First-principles data

compound  space group  functional  computed band gap Eg [eV]
PtRb2F6  Fm-3m  HSE06@PBE  4.89